monoclinic CaYNiF<sub>7</sub> in P2<sub>1</sub> was studied in r²SCAN+U, where its theoretical density equals 4.17 g/cm³ and its energy above the convex hull of competing phases equals 40 meV atom⁻¹. non-crystalline AlCaBON (30.8 at.% Al, 6.7 at.% Ca, 4.6 at.% B, 53.8 at.% O and 4 at.% N) was studied in r²SCAN+rVV10 (remark: a learned potential made the glass), where its density (d) equals 2.948 g/cm³, its E equals 116.232 GPa, its average cation coordination number equals 4.537, its bond length averaged over all bonds equals 1.910 Å and its formation energy per atom (E<sub>form</sub>) equals -3.035 eV/atom. Within r²SCAN, rhombohedral Tl<sub>8</sub>Ge<sub>5</sub>O<sub>14</sub> in R-3c is found to have a theoretical density of 6.90 g/cm³, an energy above the convex hull of competing phases of -27 meV atom⁻¹ and a cohesive energy of 4.21 eV/atom. Within r²SCAN, BaPdRuO6 in P312 is found to have a theoretical density of 5.45 g/cm³. Within r²SCAN+rVV10, non-crystalline SiAlON (23.8 at.% Si, 17.2 at.% Al, 30.1 at.% O and 28.9 at.% N) (remark: a learned potential made the glass) is found to have a density (d) of 2.928 g/cm³, an E of 169.900 GPa, an average cation coordination number of 4.098, a bond length averaged over all bonds of 1.759 Å and a formation energy per atom (E<sub>form</sub>) of -2.044 eV/atom. Within r²SCAN, monoclinic Ti<sub>3</sub>Ni<sub>4</sub>P<sub>4</sub> in Pm is found to have a theoretical density of 5.80 g/cm³, an energy above the convex hull of competing phases of -12 meV atom⁻¹, a cohesive energy of 5.22 eV/atom and a DOS at the Fermi level of 0.23 per eV per atom. W7Ge3 in P4/mmm (no spin) was studied in r²SCAN, where its theoretical density equals 16.19 g/cm³, its cohesive energy equals 6.66 eV/atom and its DOS at the Fermi level equals 0.309 per eV per atom. Within r²SCAN, hexagonal WMo<sub>6</sub>Re<sub>2</sub>C<sub>9</sub> in P-62m is found to have a theoretical density of 11.17 g/cm³, an energy above the convex hull of competing phases of 3 meV atom⁻¹, a cohesive energy of 7.10 eV/atom and a DOS at the Fermi level of 0.15 per eV per atom.